Computed values

compound, space group, method, result
CoCuSn2, P-6m2, PET-OMat-S (machine-learned potential), modulus of rigidity (Hill average) 32.26 GPa; E_VRH 86.43 GPa; elastic stiffness c11 115.2 GPa; elastic stiffness c12 75.42 GPa; elastic stiffness c13 72.44 GPa; elastic stiffness c33 138.8 GPa
Ag2Se, Pn-3m, SOGGA11, modulus of rigidity (Hill average) 7.08 GPa; E_VRH 19.22 GPa; elastic stiffness c11 28.71 GPa; elastic stiffness c12 19.27 GPa; elastic stiffness c44 9.30 GPa
Sr2PdAg, "P4/mmm, tetragonal", MACE-MPA-0 (machine-learned potential), modulus of rigidity (Hill average) 14.97 GPa; E_VRH 38.52 GPa; energy per atom referenced to the P21/m structure 55.35 meV atom⁻¹; Poisson's ratio ν_H in the Hill approximation 0.286; longitudinal wave speed c_L in a polycrystal 2.959 km/s; polycrystalline shear wave velocity 1.619 km/s
TiSi2C3, "P3m1, trigonal", PET-OMAD-S+D3(BJ) (machine-learned potential), modulus of rigidity (Hill average) 78.54 GPa; E_VRH 207.9 GPa; elastic stiffness c11 371.8 GPa; elastic stiffness c12 113.7 GPa; elastic stiffness c13 96.15 GPa; elastic stiffness c33 415.8 GPa